{"compound": "Na2NdAcTe4", "space_group": "P2/m", "method": "r2SCAN+rVV10 shifted to the HSE06 gap", "long-wavelength refractive index": 2.56, "optical permittivity ε_opt": 6.57, "refractive index at 589 nm": 2.89, "optical anisotropy Δn in the long-wavelength limit": 0.128, "birefringence at a wavelength of 589 nm": 0.220, "photon energy hν at the 1 per micron onset of direct absorption [eV]": 2.68}
{"compound": "SrI2 (strontium diiodide)", "space_group": "Pnma", "method": "r2SCAN+rVV10 shifted to the HSE06 gap", "long-wavelength refractive index": 1.93, "optical permittivity ε_opt": 3.74, "refractive index at 589 nm": 1.99, "optical anisotropy Δn in the long-wavelength limit": 0.025, "birefringence at a wavelength of 589 nm": 0.029, "constringence": 25, "observed": "SrI2 (Pbca): refractive index = 2.05 (at 435 nm, Eu-doped)"}
{"compound": "Li2ReO3", "space_group": "R-3c", "method": "r2SCAN shifted to the HSE06 gap", "long-wavelength refractive index": 2.53, "optical permittivity ε_opt": 6.38, "refractive index at 589 nm": 2.83, "optical anisotropy Δn in the long-wavelength limit": 0.252, "birefringence at a wavelength of 589 nm": 0.340, "photon energy hν at the 1 per micron onset of direct absorption [eV]": 2.80}
{"compound": "K3Na2I5", "space_group": "Immm", "method": "r2SCAN+rVV10 shifted to the HSE06 gap", "long-wavelength refractive index": 1.77, "optical permittivity ε_opt": 3.13, "refractive index at 589 nm": 1.81, "optical anisotropy Δn in the long-wavelength limit": 0.003, "birefringence at a wavelength of 589 nm": 0.003, "constringence": 26}